First-principles data

## Sr2GaAl3 (Pmm2)
r2SCAN meta-GGA results
ratio of absorption cross-section to particle volume for a small sphere suspended in water at wavelengths of 400 to 700 nm: 15 μm²/μm³
ratio of absorption cross-section to particle volume for a small sphere suspended in water at wavelengths of 700 to 1350 nm: 6.1 μm²/μm³

## InZn2Ni (Cmcm, #63)
r2SCAN meta-GGA results
ratio of absorption cross-section to particle volume for a small sphere suspended in water at wavelengths of 400 to 700 nm: 11 μm²/μm³
ratio of absorption cross-section to particle volume for a small sphere suspended in water at wavelengths of 700 to 1350 nm: 3.8 μm²/μm³

## Ga2AuCuLa (Imm2, #44)
r2SCAN meta-GGA results
ratio of absorption cross-section to particle volume for a small sphere suspended in water at wavelengths of 400 to 700 nm: 22 μm²/μm³
ratio of absorption cross-section to particle volume for a small sphere suspended in water at wavelengths of 700 to 1350 nm: 4.5 μm²/μm³

## CuPdSrSbAs (P4/nmm, #129)
r2SCAN meta-GGA results
ratio of absorption cross-section to particle volume for a small sphere suspended in water at wavelengths of 400 to 700 nm: 23 μm²/μm³
ratio of absorption cross-section to particle volume for a small sphere suspended in water at wavelengths of 700 to 1350 nm: 7.2 μm²/μm³

## Ir2Mg4B3 (C2/m, #12)
r2SCAN meta-GGA results
ratio of absorption cross-section to particle volume for a small sphere suspended in water at wavelengths of 400 to 700 nm: 17 μm²/μm³
ratio of absorption cross-section to particle volume for a small sphere suspended in water at wavelengths of 700 to 1350 nm: 11 μm²/μm³

## Al9Rh2Y3 (Immm, #71)
r2SCAN meta-GGA results
ratio of absorption cross-section to particle volume for a small sphere suspended in water at wavelengths of 400 to 700 nm: 14 μm²/μm³
ratio of absorption cross-section to particle volume for a small sphere suspended in water at wavelengths of 700 to 1350 nm: 3.9 μm²/μm³

## CeGdAs (I4/mmm)
r2SCAN meta-GGA results
ratio of absorption cross-section to particle volume for a small sphere suspended in water at wavelengths of 400 to 700 nm: 15 μm²/μm³
ratio of absorption cross-section to particle volume for a small sphere suspended in water at wavelengths of 700 to 1350 nm: 6.5 μm²/μm³

## MnP-type palladium monosilicide
r2SCAN meta-GGA results
ratio of absorption cross-section to particle volume for a small sphere suspended in water at wavelengths of 400 to 700 nm: 14 μm²/μm³
ratio of absorption cross-section to particle volume for a small sphere suspended in water at wavelengths of 700 to 1350 nm: 8.3 μm²/μm³

## Mg7La2 (R-3m, #166)
r2SCAN meta-GGA results
ratio of absorption cross-section to particle volume for a small sphere suspended in water at wavelengths of 400 to 700 nm: 20 μm²/μm³
ratio of absorption cross-section to particle volume for a small sphere suspended in water at wavelengths of 700 to 1350 nm: 4.5 μm²/μm³

## Ta2TiScC4 (P2/m, #10)
r2SCAN meta-GGA results
ratio of absorption cross-section to particle volume for a small sphere suspended in water at wavelengths of 400 to 700 nm: 11 μm²/μm³
ratio of absorption cross-section to particle volume for a small sphere suspended in water at wavelengths of 700 to 1350 nm: 10 μm²/μm³

## GaMnCrW (F-43m, #216)
r2SCAN meta-GGA results
ratio of absorption cross-section to particle volume for a small sphere suspended in water at wavelengths of 400 to 700 nm: 5.4 μm²/μm³
ratio of absorption cross-section to particle volume for a small sphere suspended in water at wavelengths of 700 to 1350 nm: 2.0 μm²/μm³

## LaYbOs2Si2 (P4mm)
r2SCAN meta-GGA results
ratio of absorption cross-section to particle volume for a small sphere suspended in water at wavelengths of 400 to 700 nm: 16 μm²/μm³
ratio of absorption cross-section to particle volume for a small sphere suspended in water at wavelengths of 700 to 1350 nm: 6.1 μm²/μm³

## SnGaRbTe3 (Cmcm, #63)
r²SCAN+rVV10 results
ratio of absorption cross-section to particle volume for a small sphere suspended in water at wavelengths of 400 to 700 nm: 7.0 μm²/μm³
ratio of absorption cross-section to particle volume for a small sphere suspended in water at wavelengths of 700 to 1350 nm: 2.5 μm²/μm³

## ZnCu3Sr3 (Cmcm, #63)
r2SCAN meta-GGA results
ratio of absorption cross-section to particle volume for a small sphere suspended in water at wavelengths of 400 to 700 nm: 36 μm²/μm³
ratio of absorption cross-section to particle volume for a small sphere suspended in water at wavelengths of 700 to 1350 nm: 4.5 μm²/μm³

## InZn2Pt9 (P4/mmm, #123)
r2SCAN meta-GGA results
ratio of absorption cross-section to particle volume for a small sphere suspended in water at wavelengths of 400 to 700 nm: 13 μm²/μm³
ratio of absorption cross-section to particle volume for a small sphere suspended in water at wavelengths of 700 to 1350 nm: 4.6 μm²/μm³

## Sc6Pd5Sb (Cmmm)
r2SCAN meta-GGA results
ratio of absorption cross-section to particle volume for a small sphere suspended in water at wavelengths of 400 to 700 nm: 24 μm²/μm³
ratio of absorption cross-section to particle volume for a small sphere suspended in water at wavelengths of 700 to 1350 nm: 8.3 μm²/μm³